tetragonal Au4Mn (space group I4/m, #87) was studied in r2SCAN meta-GGA, where its total spin moment equals 4.35 μB/formula unit. tetragonal Pt2SrGe2 (space group I4/mmm, #139) was studied in r2SCAN meta-GGA, where its total spin moment equals 0.00 μB/formula unit. monoclinic AmCl2 (space group P21/c, #14) was studied in BLYP+U (remark: another spin order may be lower), where its total spin moment equals 7.00 μB/formula unit. monoclinic VZrTbO6 (space group C2/c, #15) was studied in r2SCAN meta-GGA (remark: 4f moments left out), where its total spin moment equals 0.00 μB/formula unit. RuIrP (space group F-43m) was studied in r2SCAN meta-GGA, where its total spin moment equals 0.00 μB/formula unit. tetragonal GaBe2CuTe4 (space group I-42m, #121) was studied in r2SCAN meta-GGA, where its total spin moment equals 0.00 μB/formula unit. tetragonal NiNb4Ge (space group P4/mcc, #124) was studied in r2SCAN meta-GGA, where its total spin moment equals 0.00 μB/formula unit. Within r2SCAN meta-GGA, monoclinic Li3WO5H (space group Cc, #9) is found to have a total spin moment of 0.00 μB/formula unit. Within r2SCAN+rVV10, tetragonal In2CdSiAs4 (space group I-42m, #121) is found to have a total spin moment of 0.00 μB/formula unit. Within HSE03, tetragonal Co2MnMg (space group P4/mmm, #123) (remark: doubtful: it relaxed to a cell whose proportions differ from the given one's by over 8%; another spin order may be lower) is found to have a total spin moment of 7.68 μB/formula unit. Within r2SCAN+rVV10, monoclinic Al3YS6 (space group C2/c, #15) is found to have a total spin moment of 0.00 μB/formula unit. monoclinic KNaLaAgB2O6 (space group P21/c, #14) was studied in HSE06 hybrid DFT, where its total spin moment equals 0.00 μB/formula unit. cubic Co3Al (space group Pm-3m, #221) was studied in GGA-PBEsol, where its total spin moment equals 3.85 μB/formula unit. orthorhombic Mn3Th2LaC6 (space group Amm2, #38) was studied in r2SCAN meta-GGA, where its total spin moment equals 8.15 μB/formula unit. K3Mo2O2Cl8 (space group Fmmm) was studied in r2SCAN+U+rVV10 (remark: the magnetic order is undecided), where its total spin moment equals 0.00 μB/formula unit. tetragonal PdCoSc2 (space group P4/mmm, #123) was studied in r2SCAN+SOC (remark: other calculations of this phase find no net moment), where its total spin moment equals 0.78 μB/formula unit. VRuIrGa (space group F-43m) was studied in vdW-DF-cx, where its total spin moment equals 0.97 μB/formula unit. orthorhombic CoW2VB3 (space group Cmcm, #63) was studied in r2SCAN meta-GGA, where its total spin moment equals 0.00 μB/formula unit. cubic Be3As2 (space group Ia-3, #206) was studied in r2SCAN+rVV10, where its total spin moment equals 0.00 μB/formula unit. triclinic Mo2Na2O7 (space group P-1, #2) was studied in r2SCAN meta-GGA, where its total spin moment equals 0.00 μB/formula unit. Within GGA-PBEsol, FePt2 (space group P63/mmc) is found to have a total spin moment of 3.85 μB/formula unit. tetragonal Os2NiO6 (space group P42/mnm, #136) was studied in r2SCAN+U (remark: the magnetic order is undecided), where its total spin moment equals 0.00 μB/formula unit. Within r2SCAN meta-GGA, monoclinic AlGa2Mn6 (space group C2/m, #12) (remark: another spin order may be lower) is found to have a total spin moment of 21.38 μB/formula unit. monoclinic VO2 (space group P21/c, #14) was studied in GGA-PBE, where its total spin moment equals 1.00 μB/formula unit. Within TPSS, trigonal TiSi2C2Sn (space group P3m1, #156) is found to have a total spin moment of 0.39 μB/formula unit. Within r2SCAN meta-GGA, Ni3Cu3Ge2Si (space group P-62m) is found to have a total spin moment of 0.00 μB/formula unit. Within r2SCAN meta-GGA, cubic WNb (space group Pm-3m, #221) is found to have a total spin moment of 0.00 μB/formula unit. Within HSE06 hybrid DFT, monoclinic Ni3Fe4Pt (space group C2, #5) (remark: another spin order may be lower) is found to have a total spin moment of 14.97 μB/formula unit. cubic RuFeTiSi (space group F-43m, #216) was studied in r2SCAN meta-GGA, where its total spin moment equals 0.00 μB/formula unit. Co2AuSn (space group P4/mmm) was studied in DFT-LDA (remark: another spin order may be lower), where its total spin moment equals 1.13 μB/formula unit. monoclinic IrTeCl (space group C2/m, #12) was studied in r2SCAN+D4, where its total spin moment equals 0.00 μB/formula unit. trigonal ZnMgAsI (space group P-3m1, #164) was studied in r2SCAN meta-GGA, where its total spin moment equals 0.00 μB/formula unit.